{"formula": "LiF(001) covered by Rh(001)", "xc": "r2SCAN+rVV10", "remark": "this method failed a lab check: a work of adhesion's change between two substrates", "interfacial work of separation [J/m2]": 0.46, "work of adhesion (capped at twice the metal surface energy) [J/m2]": 0.46, "contact angle (CA) [deg]": 148}
{"formula": "Sn3HfO8", "sg": "No. 31", "xc": "the study of doping limits (r2SCAN, against HSE06's band edges)", "depth of the n-type pinning level below the bottom of the conduction band [eV]": -1.58}
{"formula": "Ti3Bi2Lu2O12", "sg": "No. 14", "xc": "r2SCAN+U", "bulk modulus B0 [GPa]": 135}
{"formula": "Zr3Ru2Ga4", "sg": "C2/m", "case": "99Ru Mössbauer spectrum", "xc": "DFT-r2SCAN", "isomer shift (IS) at the Ru site relative to Ru metal [mm/s]": -0.32, "ruthenium nuclear quadrupole coupling e²Qq [mm/s]": 0.47, "zz component of the Ru electric-field-gradient tensor in its principal axis system [×10²¹ V/m²]": 6.09, "Ru quadrupolar asymmetry parameter ηQ": 0.78}
{"formula": "K3Ta3O6(BO3)2", "sg": "P-62m", "case": "holes", "xc": "r2SCAN with spin–orbit coupling", "remark": "The holes are so heavy that they may hop rather than move in bands, which the calculation assumes", "thermoelectric power at 300 K and a carrier density of 1e+18 cm⁻³ [μV/K]": 764, "thermoelectric power at 300 K and a carrier density of 1e+19 cm⁻³ [μV/K]": 566, "thermoelectric power at 300 K and a carrier density of 1e+20 cm⁻³ [μV/K]": 367, "thermoelectric power at 300 K and a carrier density of 1e+21 cm⁻³ [μV/K]": 164}
{"formula": "AcLi2BSe4", "sg": "No. 121", "xc": "r2SCAN+D3(BJ)-ATM", "hole effective mass (harmonic mean over directions) [m_0]": 0.621, "highest Gamma-point phonon wavenumber of the calculated cell [cm⁻¹]": 558.0}
{"formula": "ordered Ta0.8Nb0.2", "sg": "No. 87", "case": "neutral tantalum vacancy (V_Ta), supercell size: 25 atoms, chemical potential limit: Nb-rich", "xc": "PET-MAD-S 1.6 (machine-learned potential)", "defect formation energy [eV]": 2.81}
{"formula": "HfIn2TeO8", "sg": "No. 65", "xc": "DFT-r2SCAN", "conduction-band Fröhlich electron–phonon coupling constant": 1.86, "conduction-band polaron binding energy [meV]": 103, "electron polaron mass [m_0]": 0.49, "averaged LO-phonon energy ELO [meV]": 54}
{"formula": "InFe2CuSe4", "sg": "No. 121", "case": "(1 1 2) face, terminated by 3 Se, with Se beneath and, on the other side, CuFe2In-terminated, with Se beneath", "xc": "DFT-r2SCAN", "average surface energy [J/m2]": 0.38, "mean surface stress (fxx + fyy)/2 (tension positive) [N/m]": 0.7}
{"formula": "CrH16C8O2Br2", "sg": "No. 2", "xc": "r2SCAN+rVV10", "elastic constant C11 [GPa]": 25.9, "elastic constant C12 [GPa]": 9.2, "elastic constant C13 [GPa]": 5.7, "elastic constant C22 [GPa]": 28.5, "elastic constant C23 [GPa]": 17.8, "elastic constant C33 [GPa]": 36.3}
{"formula": "HfTi4Ni", "sg": "P4/mmm", "xc": "DFT-r2SCAN", "width of the photon-energy range with hyperbolic dispersion [eV]": 0.00, "average interband ε₂ between 800 and 2500 nm": 51}
{"formula": "Pd3BiO6", "sg": "No. 65", "xc": "DFT-r2SCAN", "partial DOS of Bi 6s states at EF per eV and Bi atom": 0.032, "partial DOS of Bi 6p states at EF per eV and Bi atom": 0.085, "partial DOS of Pd 4d states at EF per eV and Pd atom": 0.39, "partial DOS of O 2p states at EF per eV and O atom": 0.15}
{"formula": "ScAlN2(100) [wurtzite (11-20)] with a SiB3(110) overlayer", "xc": "r2SCAN+rVV10 with HSE06 band edges", "valence-band offset (SiB3 minus ScAlN2) [eV]": 1.43, "conduction-band offset (SiB3 minus ScAlN2) [eV]": -0.594}
{"formula": "PdNiBaSb2", "sg": "No. 119", "xc": "DFT-r2SCAN", "ΔEf [eV atom⁻¹]": -0.69}
{"formula": "MnHgMg6O8", "sg": "No. 123", "xc": "r2SCAN+U", "bulk modulus B0 [GPa]": 158}
{"formula": "Ag2GeS3", "sg": "No. 14", "xc": "r2SCAN shifted to the HSE06 gap", "refractive index (589 nm, 6° from c)": 2.64, "refractive index along the b axis at 589 nm": 2.72, "n (λ = 589 nm, E nearly ⊥ bc)": 2.74}
{"formula": "Zn4ScLa3", "sg": "No. 123", "xc": "DFT-r2SCAN", "mean Bader atomic volume of lanthanum [Å^3]": 25.4, "mean Bader atomic volume of scandium [Å^3]": 13.2, "mean Bader atomic volume of zinc [Å^3]": 26.1}
{"formula": "Cu2CaSr2", "sg": "No. 127", "xc": "DFT-r2SCAN", "ε2 at 3 eV excluding the intraband (Drude) term": 5.0, "ε2 at 5 eV excluding the intraband (Drude) term": 2.1}
{"formula": "Sc4NSe3", "sg": "No. 65", "xc": "DFT-r2SCAN", "unscreened Drude plasma energy [eV]": 2.68, "lowest bare plasma energy over all polarisations [eV]": 2.09, "lowest plasmon energy [eV]": 19.04, "fraction of incident sunlight absorbed by an opaque specimen [%]": 60, "daylight transmission at 10 nm thickness [%]": 56, "width of the photon-energy range with hyperbolic dispersion [eV]": 0.00}
{"formula": "Y2HfO5", "sg": "Cmcm", "case": "at 600 K", "xc": "DFT-r2SCAN", "median mean free path (MFP) of heat-conducting phonons [nm]": 24, "median group velocity vg of the heat carriers [km/s]": 3.0, "median phonon lifetime (heat-carrying modes) [ps]": 6.9}
{"formula": "β-tantalum", "sg": "No. 136", "case": "(0 0 1) face, terminated by 4 Ta, with 11 Ta beneath", "experiment": "Ta (Im-3m): work function = 4.15 eV (single crystal, (001) face)", "xc": "DFT-r2SCAN", "work function φ [eV]": 3.72}
{"formula": "Ba3Na3AsP2", "sg": "No. 189", "xc": "r2SCAN+rVV10", "calculated bandgap energy [eV]": 1.21}
{"formula": "Ca2SiSe4", "sg": "No. 62", "case": "substitutional cobalt on the calcium site (Co_Ca), position 4a, x/a = 0, y/b = 0, z/c = 0", "xc": "r2SCAN+rVV10 with HSE06 band edges", "(1+/0) donor level above the valence band [eV]": 0.62, "(1+/0) donor level below the conduction band [eV]": 2.84, "(0/1−) acceptor level above the valence band [eV]": 2.38, "(0/1−) acceptor level below the conduction band [eV]": 1.07}
{"formula": "Zr2TiNiPd3As4", "sg": "Pm", "xc": "DFT-r2SCAN", "distance between the nearest nickel and arsenic atoms [Å]": 2.40, "distance between the nearest palladium and arsenic atoms [Å]": 2.43, "distance between the nearest zirconium and arsenic atoms [Å]": 2.66, "distance between the nearest titanium and arsenic atoms [Å]": 2.70}
{"formula": "La6Mg23S", "sg": "Fm-3m", "xc": "DFT-r2SCAN", "partial DOS of La 5d states at EF per eV and La atom": 1.84, "partial DOS of La 4f states at EF per eV and La atom": 0.11, "partial DOS of S 3p states at EF per eV and S atom": 0.037}
{"formula": "SrCu9Si2", "sg": "I41/amd", "xc": "DFT-r2SCAN", "position of the reflectivity dip [nm]": 520, "R_min at the reflectivity dip [%]": 49}
{"formula": "VCrMnO6", "sg": "No. 2", "xc": "r2SCAN+U", "calculated Eg (direct) [eV]": 1.34}
{"formula": "C6H10Cl2CuN14", "sg": "No. 14", "xc": "r2SCAN+rVV10", "Cl NQCC (absolute value) [MHz]": 25.7, "highest NQR transition frequency for Cl [MHz]": 12.9}
{"formula": "Mg2Sc2Y", "sg": "No. 63", "xc": "DFT-r2SCAN", "volume [Å³ per atom]": 25.4}
{"formula": "Al2Pd3NiMg2", "sg": "No. 107", "xc": "PET-OMat-S (machine-learned potential)", "arithmetic mean of the Voigt and Reuss shear moduli [GPa]": 36.13, "E_Hill [GPa]": 97.71, "highest Gamma-point phonon wavenumber of the calculated cell [cm⁻¹]": 313.6, "mixing energy relative to MgNi2Al and MgPd2Al in the P4/mmm structure [meV/atom]": 8.815, "ν (Hill average)": 0.352, "polycrystalline longitudinal sound velocity [km/s]": 4.858}
{"formula": "silicon barium oxynitride glass (Ba/(Si+Ba) = 0.07, N/(N+O) = 0.77)", "xc": "r2SCAN+rVV10", "remark": "a learned potential made the glass", "harmonic specific heat at 500 K [kJ/(kg K)]": 0.829, "harmonic specific heat at 600 K [kJ/(kg K)]": 0.887}
{"formula": "NbTa3Cu2O11", "sg": "No. 15", "xc": "DFT-r2SCAN", "crystal density [g/cm^3]": 7.45, "energy above the convex hull of competing phases [meV/atom]": 38, "crystal binding energy relative to isolated atoms [eV atom⁻¹]": 6.64}